Computed values

Q: What does HSE06 give for the O 1s level in MgInMoO₄ (Imma)?
A: The binding energy from the valence band top is 528.91 eV.

Q: What does r2SCAN give for Ca₃Hf₂TiAs₆ (C2/m)?
A: The reflectance (450 nm) is 35 %, the reflectance (550 nm) is 35 %, the reflectance (633 nm) is 43 % and the reflectance (650 nm) is 44 %.

Task: estimate the r2SCAN result for Sc6Co2As (Immm).
Answer: largest spin moment within a sphere 0.50 μB

Q: What does PBEsol+DMFT give for Si_P in BaNbP₂O₈ (P3̄m1) (25% Si)?
A: The largest lasting moment of a d shell in the paramagnet is 0.838 μB and the largest instantaneous moment of a d shell is 1.497 μB.

Task: estimate the r²SCAN+U result for MgCr3O9 (Cc).
Answer: mean electron mass 8.70 m_e

Task: estimate the rVV10 result for Al2B4N3As3 (Amm2) (on the lattice of Ga2B4N3As3).
Answer: computed smallest direct gap 0.912 eV

Task: estimate the r2SCAN result for Y5GaAl2 (I4/mcm).
Answer: electrons outside the atoms per formula unit 0.04

Task: estimate the HSE06 result for the (31-1) surface of CuMnO2 (C2/m) (ending in CuMnO2 over CuMnO2, from the bulk band edges).
Answer: surface ionization energy 5.23 eV

Task: estimate the r²SCAN with HSE06 band edges result for Mo_V in Sr₂V₂O₇ (C2/m).
Answer: zero phonon line (hole capture at charge 0) 3.77 eV, relaxation energy (hole capture at charge 0) 0.74 eV, mean phonon energy (hole capture at charge 0) 92 meV, lower bound on the Huang Rhys factor (hole capture at charge 0) 8.0, classical barrier to nonradiative capture (hole capture at charge 0) 3.13 eV and emission peak if radiative (hole capture at charge 0) 3.03 eV

Q: What does HSE06 give for BaPbV₂O₇ (Pc)?
A: The computed least direct gap is 4.48 eV.

Task: estimate the r²SCAN with spin–orbit coupling result for electrons in Ag4HgGe2S7 (Cc).
Answer: Seebeck coefficient at 300 K (doping 1e+18 per cm³) -268 μV/K, Seebeck coefficient at 300 K (doping 1e+19 per cm³) -105 μV/K and Seebeck coefficient at 300 K (doping 1e+20 per cm³) -30 μV/K

Q: What does r²SCAN+rVV10 give for IrPtGeSi (Pmn2₁)?
A: The energy of formation is -0.60 eV/atom.

Q: What does r²SCAN+D3(BJ) give for Lu2OIBr (C2/m)?
A: The volume is 25.8 Å³/atom.

Task: estimate the r²SCAN+rVV10 result for HgScBr3 (R-3).
Answer: distance to the next valence band 1.17 eV

Q: What does r²SCAN+rVV10 give for SnSiAs2 (P3m1)?
A: The net moment is 0.00 μB/atom.

Q: What does HSE06 with spin–orbit coupling give for CuP10 (P-1)?
A: The undoped Seebeck coefficient with scattering by density of states (900 K) is -436 μV/K.